Computed values

BaLuAgSe<sub>3</sub> (space group Cmcm, no. 63), interstitial H atom
functional: the study of a defect (r2SCAN, against HSE06's band edges)
formation energy of the defect with the Fermi level at mid-gap, under growth conditions that favour it: 1.94 eV
H⁺ interstitial formation energy at the valence band edge: 0.89 eV

Cu<sub>2</sub>HfSe<sub>3</sub> (space group C2/m, no. 12), interstitial H atom
functional: the study of a defect (r2SCAN+rVV10, against HSE06's band edges)
formation energy of the defect with the Fermi level at mid-gap, under growth conditions that favour it: 1.68 eV

Y<sub>3</sub>As<sub>5</sub>O<sub>12</sub> (space group R3, no. 146), N at the O position
functional: the study of a defect (r2SCAN, against HSE06's band edges, with one trapped carrier's self-interaction removed)
formation energy of the defect with the Fermi level at mid-gap, under growth conditions that favour it: 1.21 eV

PdF<sub>4</sub> (space group Fdd2, no. 43), O at the F position
functional: the study of a defect (r2SCAN+rVV10, against HSE06's band edges)
formation energy of the defect with the Fermi level at mid-gap, under growth conditions that favour it: 2.17 eV

B1 AlN, Fe at the Al position
functional: the study of a defect (r2SCAN, against HSE06's band edges)
formation energy of the defect with the Fermi level at mid-gap, under growth conditions that favour it: 1.16 eV

Cu<sub>2</sub>ZnGeTe<sub>3</sub>S (space group Cm, no. 8), interstitial Ag atom
functional: the study of a defect (r2SCAN+rVV10, against HSE06's band edges)
formation energy of the defect with the Fermi level at mid-gap, under growth conditions that favour it: 1.00 eV
interstitial formation energy at mid-gap (elemental reference): 0.95 eV